{"formula": "Mg₃₀ZnFeO₃₂", "sg": "P4/mmm", "xc": "r²SCAN+U shifted to the HSE06 gap", "onset of direct absorption at 1 per μm [eV]": 5.72, "calculated onset above band gap [eV]": 1.99, "onset of direct absorption at 10 per μm [eV]": 6.22, "direct absorption at 589 nm [per μm]": 0.00, "efficiency of an ideal solar cell 0.5 μm thick by direct absorption [%]": 0.0}
{"formula": "tetragonal PbTiO3", "sg": "P4mm", "case": "-1.2% uniaxial strain along [100]", "xc": "MS-B86bl", "energy relative to the unstrained cell [meV/atom]": 0.680, "uniaxial stress, positive in tension [GPa]": -1.403}
{"formula": "Zr3Zn3C", "sg": "Fd-3m", "xc": "r2SCAN meta-GGA", "permittivity at 633 nm (ε1)": 0.93, "permittivity at 633 nm (ε2)": 19}
{"formula": "La₂PtTe", "sg": "R-3m", "xc": "r²SCAN+rVV10", "mean interband ε2 from 800 to 2500 nm": 18}